Calculated properties

MoNiP [P-62m] was studied in PET-OMat-S (machine-learned potential), where its unit cell volume (Z = 3) equals 111.0 Å³ and its volume per atom equals 12.34 Å³.

Within GGA-PBEsol, CsHO [Pnma] is found to have a unit cell volume (12 atoms) of 209.9 Å³.

Ti<sub>12</sub>CO<sub>3</sub>N<sub>2</sub> [Cmm2] was studied in r²SCAN, where its unit cell volume (36 atoms) equals 445.0 Å³ and its volume per atom equals 12.36 Å³.

Within GGA-PBEsol, TaMo2Si4 [Amm2] is found to have a unit cell volume (Z = 4) of 392.3 Å³.